Simulation summary

Q: What does r2SCAN give for the (001) surface of baddeleyite-type TiO2 (P21/c) (ending in O over O and Ti)?
A: The direction-averaged surface stress (tensile positive) is 1.8 N/m.

Task: estimate the r2SCAN result for the (10-11) face of hexagonal ScFe6Ge6 (P6/mmm, no. 191) (terminated by 2 Ge, with 3 Fe beneath).
Answer: direction-averaged surface stress (tensile positive) 2.1 N/m

Task: estimate the r2SCAN result for the (011) face of orthorhombic NiIr2 (Immm, no. 71) (terminated by half a layer of Ni, with Ir beneath).
Answer: direction-averaged surface stress (tensile positive) 1.8 N/m

Q: What does r2SCAN give for the (100) face of orthorhombic Ho6Co2Al (Immm, no. 71) (Ho-terminated, with Ho and Ho2Co2Al beneath)?
A: The direction-averaged surface stress (tensile positive) is 0.0 N/m.